{"formula": "Na₆VH₈", "sg": "Fm3̄m", "xc": "DFT-r2SCAN", "volume [Å³/atom]": 13.5}
{"formula": "ScMgAl₂B₂C₂", "sg": "P3m1", "xc": "DFT-r2SCAN", "volume [Å³/atom]": 11.0}